Calculated properties

DFT-r2SCAN run on Sc4C3 (space group I-43d) finished: one-dimensional rms displacement of Sc atoms at 298 K = 0.067 Å, one-dimensional rms displacement of C atoms at 298 K = 0.085 Å